Simulation summary

Cu₂O₄RaSr [#123]; r²SCAN+U; abs(CQ) for O: 8.34 MHz; frequency of the uppermost O NQR line: 2.39 MHz
BaMn3Ge2 [P63/mmc]; r2SCAN; abs(CQ) for Ge: 7.66 MHz; frequency of the uppermost Ge NQR line: 1.28 MHz
RuScZr₄ [#12]; r2SCAN; abs(CQ) for Ru: 86.4 MHz; frequency of the uppermost Ru NQR line: 25.7 MHz
GeInSrZn₂ [#107]; r2SCAN; abs(CQ) for Zn: 9.56 MHz; frequency of the uppermost Zn NQR line: 2.82 MHz; principal EFG component Vzz at the In site: -0.33 ×10²¹ V/m²; η of the EFG at In: 0.00; abs(CQ) for In: 6.18 MHz; frequency of the uppermost In NQR line: 1.03 MHz